Computed values

r²SCAN run on TiSi5C6 (space group P3m1) (remark: without LO-TO splitting) finished: ω_max(Γ) = 921 cm⁻¹
RPBE run on Pb₂Bi₂₅ThAsSe₂₇ (space group Cm), (001) facet finished: DFT (RPBE) adsorption energy for H* = 0.40 eV, adsorption energy of OH calculated with the RPBE functional = 0.43 eV, relative adsorption energy Ead(H) − Ead(OH) at the RPBE level = -0.03 eV
r²SCAN run on Ni0.238Co0.762Si2 (space group Fm-3m), random alloy finished: formation energy = -0.42 eV per atom
r2SCAN with HSE06 band edges run on wittichenite BiCu₃S₃, Bi-on-S antisite defect, Wyckoff site 4a, (x, y, z) = (0.12, 0.55, 0.75), atomic chemical potentials minimizing the defect formation energy finished: formation energy E_f of the defect with charge +1 for a Fermi level at the top of the valence band = 1.69 eV, formation energy E_f of the defect with charge 0 for a Fermi level at the top of the valence band = 1.60 eV, formation energy E_f of the defect with charge -1 for a Fermi level at the top of the valence band = 2.47 eV
r²SCAN run on SrPd₆Al₄ (space group P-6m2) finished: mean net atomic charge of Sr from Bader analysis = 1.38 e, mean net atomic charge of Pd from Bader analysis = -1.31 e, mean net atomic charge of Al from Bader analysis = 1.62 e
PBEsol with spin–orbit coupling run on YbPtSn (space group P-62m) finished: energy of the highest-frequency phonon mode = 22 meV
r2SCAN+U and HSE06 run on TiTaO₄ (space group P2₁/c) finished: electronic dielectric constant = 5.02, ε_ion = 59.0, index of refraction = 2.24, linear birefringence = 0.141, below-gap reflectance = 0.147, electronic polarizability volume = 9.38 Å³ per formula unit
r²SCAN run on BiCuPtSe₃ (space group P2₁2₁2₁) finished: mean net atomic charge of Bi from Bader analysis = 1.05 e, mean net atomic charge of Cu from Bader analysis = 0.42 e, mean net atomic charge of Pt from Bader analysis = -0.09 e, mean net atomic charge of Se from Bader analysis = -0.46 e
r²SCAN run on HfTi₂S (space group Cmcm) finished: bare plasma frequency ωpl = 2.62 eV, √⟨v_F²⟩ = 2.69 ×10⁵ m/s, ρ0λ product = 20.5 ×10⁻¹⁶ Ω m², plasma frequency along the direction where it is lowest = 2.44 eV, highest plasma frequency ωp in any direction = 2.81 eV, ρ0λ along the best axis = 18.8 ×10⁻¹⁶ Ω m²
r2SCAN+rVV10 run on ThNi₂(10-10) [P6/mmm] deposited on BeTe(110) [F-43m] finished: shortest interatomic distance across the interface = 2.19 angstrom, potential step due to the interface dipole = 0.460 eV
r²SCAN run on Sr₂Pd₃Sb₂ (space group C2/m) finished: nearest-neighbour Pd–Sb distance = 2.68 angstrom, closest Pd–Pd contact distance = 2.83 angstrom, nearest-neighbour Sr–Pd distance = 3.25 angstrom
r²SCAN run on Co3Ta2S8 (space group Pbam) finished: mean net atomic charge of Co from Bader analysis = 0.64 e, mean net atomic charge of Ta from Bader analysis = 1.94 e, mean net atomic charge of S from Bader analysis = -0.72 e
r²SCAN run on RbIr2F11 (space group Ibam) finished: magnitude of the spin contribution to the iridium magnetic moment in the presence of SOC = 0.74 Bohr magnetons
r²SCAN run on La₆NiAg (space group I4/mmm) finished: number of 5d electrons per lanthanum atom in filled states = 2.3, occupied La 5d band center relative to the Fermi level = -1.14 eV, number of 4f electrons per lanthanum atom in filled states = 0.1, occupied La 4f band center relative to the Fermi level = -0.85 eV, number of 3d electrons per nickel atom in filled states = 8.8, occupied Ni 3d band center relative to the Fermi level = -1.58 eV
r2SCAN+rVV10 run on Tl₂HgUS₄ (space group P2/m) finished: volume = 29.4 A^3/atom
HISS run on Cu₂HfS₃ (space group P2₁/m), (010) facet, 7.3 Å thick layer finished: theoretical Eg^dir = 2.631 eV
r2SCAN+rVV10 run on BiTaO₄(010) [Pnna] deposited on BeS(110) [F-43m] finished: work of separation = 0.246 J/m², shortest interatomic distance across the interface = 3.34 angstrom, potential step due to the interface dipole = -0.274 eV
r²SCAN run on Zr₄Ga₅Al (space group P4/m) (remark: metallic, and in good metals electrons carry most of the heat) finished: B/G ratio = 1.49, speed of longitudinal sound waves = 5.42 km s⁻¹, sound velocity vT (shear mode) = 3.22 km s⁻¹, Debye sound velocity vD = 3.57 km s⁻¹, θD = 403 K, κL,min = 0.95 W m⁻¹ K⁻¹
r2SCAN+rVV10 run on Rb2GaBS4 (space group Fddd) finished: hole effective mass along the a axis = 1.4 m_0, hole effective mass along the b axis = 1.8 m_0, hole effective mass along c = 22 m_0
r2SCAN+U run on lanthanum manganese oxide (LaMnO₃) (space group Pnma) finished: density of states at the Fermi level = 0.092 per eV per atom
r²SCAN run on Ga₄TiO₈ (space group C2/m), temp. 300 K finished: 50% quantile of the κL-weighted phonon frequency distribution for a 100 nm grain size = 117 cm⁻¹, 90% quantile of the κL-weighted phonon frequency distribution for a 100 nm grain size = 262 cm⁻¹
r²SCAN run on Lu₂Rh₂O₇ pyrochlore finished: magnetisation μ0M = 0.19 T, electron spin polarisation at εF = -100 %
r²SCAN run on K₃U₂TiS₆ (space group C2/m) finished: bare plasma frequency ωpl = 1.32 eV, √⟨v_F²⟩ = 2.60 ×10⁵ m/s, ρ0λ product = 76.7 ×10⁻¹⁶ Ω m², plasma frequency along the direction where it is lowest = 0.29 eV, highest plasma frequency ωp in any direction = 1.63 eV, ρ0λ along the best axis = 50.7 ×10⁻¹⁶ Ω m²
GGA-PBEsol run on GaAsS₄ (space group I-4), P = 1.5 GPa finished: min. optical phonon freq. at Γ (imag. as negative) = 84.81 cm⁻¹, orientationally averaged electronic relative permittivity εr,∞ = 7.226, zero-frequency electronic refractive index (directional average) = 2.688, birefringence Δn (ne − no) = 0.129